Calculations on orthorhombic Al$_{3}$Co$_{2}$Y in Imma, No. 74 with r²SCAN yield an average QTAIM charge of Y of 1.64 e, an average QTAIM charge of Co of -2.34 e and an average QTAIM charge of Al of 1.01 e. With r²SCAN, we obtain for hexagonal Zn$_{6}$CaBa$_{2}$ in P6/mmm, No. 191 an average QTAIM charge of Ba of 1.17 e, an average QTAIM charge of Ca of 1.40 e and an average QTAIM charge of Zn of -0.62 e. With r²SCAN, we obtain for cubic In$_{3}$Gd in Pm$\bar{3}$m, No. 221 an average QTAIM charge of Gd of 1.28 e and an average QTAIM charge of In of -0.43 e. Calculations on VFeZn in I4mm with r²SCAN yield an average QTAIM charge of V of 0.82 e, an average QTAIM charge of Fe of -0.40 e and an average QTAIM charge of Zn of -0.42 e. Calculations on CsCmPo2 in R-3m with r2SCAN+rVV10 yield an average QTAIM charge of Cs of 0.74 e, an average Bader charge of Cm of 1.59 e and an average QTAIM charge of Po of -1.16 e. With r²SCAN, we obtain for rhombohedral SrAl$_{3}$B$_{4}$O$_{12}$ in R32, No. 155 an average QTAIM charge of Sr of 1.65 e, an average QTAIM charge of Al of 2.61 e, an average QTAIM charge of B of 2.43 e and an average QTAIM charge of O of -1.60 e. Calculations on monoclinic Sr$_{3}$NI$_{3}$ in C2/m, No. 12 with r2SCAN+rVV10 yield an average QTAIM charge of Sr of 1.47 e, an average QTAIM charge of N of -1.93 e and an average QTAIM charge of I of -0.83 e. Calculations on orthorhombic Ga$_{5}$In in Cmmm, No. 65 with r²SCAN yield an average QTAIM charge of In of 0.19 e and an average QTAIM charge of Ga of -0.04 e. With r²SCAN, we obtain for LaY2In2 in P4/mbm an average QTAIM charge of La of 0.67 e, an average QTAIM charge of Y of 1.34 e and an average QTAIM charge of In of -1.68 e. With r²SCAN, we obtain for orthorhombic IrRh$_{2}$Mg in Imm2, No. 44 an average QTAIM charge of Mg of 1.61 e, an average QTAIM charge of Rh of -0.41 e and an average QTAIM charge of Ir of -0.80 e. With r²SCAN, we obtain for monoclinic Ti$_{6}$PdS$_{12}$ in C2/m, No. 12 an average QTAIM charge of Pd of 0.42 e, an average QTAIM charge of Ti of 1.83 e and an average QTAIM charge of S of -0.95 e. With r²SCAN, we obtain for tetragonal Bi$_{3}$AlPd$_{12}$ in P4/mmm, No. 123 an average QTAIM charge of Pd of -0.31 e, an average QTAIM charge of Al of 1.67 e and an average QTAIM charge of Bi of 0.67 e. With r2SCAN+rVV10, we obtain for C18H10N2S2 in Pmn21 an average QTAIM charge of C of 0.08 e, an average QTAIM charge of H of 0.07 e, an average QTAIM charge of N of -1.28 e and an average QTAIM charge of S of 0.18 e. Calculations on monoclinic Np$_{3}$AcCs$_{2}$O$_{12}$ in C2/m, No. 12 with r2SCAN+U yield an average QTAIM charge of Cs of 0.90 e, an average QTAIM charge of Ac of 2.36 e, an average QTAIM charge of Np of 2.88 e and an average QTAIM charge of O of -1.07 e. With r²SCAN, we obtain for hexagonal Tl$_{2}$Eu in P6$_{3}$/mmc, No. 194 an average QTAIM charge of Eu of 1.24 e and an average QTAIM charge of Tl of -0.62 e. With r²SCAN, we obtain for hexagonal Al$_{3}$NbTi$_{3}$ in P6$_{3}$/m, No. 176 an average QTAIM charge of Ti of 0.63 e, an average QTAIM charge of Nb of -0.49 e and an average QTAIM charge of Al of -0.46 e.